When Cd<sub>4</sub>SSe<sub>2</sub>Te (space group P3m1) is calculated with GGA-PBE, the conventional cell volume is 243.1 Å³, the number of formula units Z is 1 and the volume per atom is 30.39 Å³.

We ran GGA-PBE on Cs2PdHgICl5 (space group I4mm) and found that its volume of the unit cell (Z = 2) is 691.6 Å³ and its volume per atom is 34.58 Å³.

We ran SCAN+rVV10 on InGa<sub>3</sub>N<sub>4</sub> (space group R3m) and found that its cell volume V (hexagonal axes) is 296.3 Å³, its number of formula units Z is 3 and its volume per atom is 12.34 Å³.

We ran r²SCAN on Hf<sub>2</sub>N (space group Pnnm) and found that its unit cell volume (6 atoms) is 91.90 Å³.

When Na<sub>5</sub>Cl<sub>4</sub>Br (space group C2/m) is calculated with r²SCAN, the unit cell volume is 457.9 Å³ and the number of atoms in the cell is 20.

We ran optB88-vdW on Ti<sub>2</sub>HfSn (space group Cmcm) and found that its unit cell volume is 305.3 Å³ and its number of formula units Z is 4.

We ran HSE03 on HfTiGe<sub>2</sub>O<sub>8</sub> (space group Cm) and found that its unit-cell volume is 276.8 Å³ and its number of formula units Z is 2.

When Hf<sub>2</sub>CAs (space group P6<sub>3</sub>/mmc) is calculated with SevenNet-0 (machine-learned potential), the unit cell volume (Z = 2) is 126.9 Å³.

We ran HSE on Ta<sub>2</sub>VC<sub>2</sub> (space group R-3m) and found that its unit cell volume (hexagonal axes) is 175.9 Å³ and its number of atoms in the cell is 15.

When SnMo<sub>3</sub>S<sub>2</sub>Se<sub>6</sub> (space group P3m1) is calculated with rev-vdW-DF2, the cell volume (Z = 1) is 250.5 Å³.

When alpha-MoB<sub>2</sub> is calculated with PET-MAD-S 1.6 (machine-learned potential), the unit cell volume (3 atoms) is 26.27 Å³ and the volume per atom is 8.757 Å³.

When Y<sub>2</sub>Fe<sub>8</sub>SiGe (space group Immm) is calculated with PET-OMat-S (machine-learned potential), the cell volume V is 343.8 Å³ and the number of atoms in the cell is 24.

We ran GGA-PBEsol on MoNi<sub>3</sub> (space group Pmmm) and found that its unit-cell volume (4 atoms) is 46.21 Å³.

When CdGaAlS<sub>4</sub> (space group I-4) is calculated with HSEsol, the unit-cell volume (14 atoms) is 309.3 Å³.

When CoSn (space group P2<sub>1</sub>/c) is calculated with r²SCAN, the unit cell volume is 122.7 Å³, the number of formula units Z is 4 and the volume per atom is 15.34 Å³.

We ran r²SCAN on BaNiGe<sub>2</sub> (space group Cmcm) and found that its cell volume (Z = 4) is 348.2 Å³.

When NaAgLiRhH<sub>6</sub> (space group P3m1) is calculated with r²SCAN+D3(BJ)-ATM, the conventional cell volume is 111.8 Å³ and the number of atoms in the cell is 10.

We ran GGA-PBE on BaF<sub>2</sub> (space group I4/mmm) and found that its unit cell volume is 104.1 Å³, its number of formula units Z is 2 and its volume per atom is 17.35 Å³.

We ran r²SCAN on orthorhombic perovskite SrRuO<sub>3</sub> and found that its unit-cell volume is 242.6 Å³ and its number of atoms in the cell is 20.

When WTaS3Se (space group P3m1) is calculated with PBE+D3(BJ), the unit cell volume is 112.3 Å³, the number of formula units Z is 1 and the volume per atom is 18.72 Å³.

We ran MACE-MPA-0+D3(BJ) (machine-learned potential) on InGaAl2P4 (space group Cm) and found that its volume of the unit cell is 345.2 Å³ and its number of formula units Z is 2.

When HgZnTe<sub>2</sub> (space group P3m1) is calculated with rev-vdW-DF2, the unit cell volume is 132.9 Å³, the number of formula units Z is 1 and the volume per atom is 33.23 Å³.

When PtNiCu<sub>2</sub> (space group Cm) is calculated with EAM (force field), the cell volume (Z = 2) is 93.86 Å³ and the volume per atom is 11.73 Å³.

When GeTe<sub>2</sub> (space group P-3m1) is calculated with r²SCAN+rVV10, the cell volume (3 atoms) is 81.63 Å³.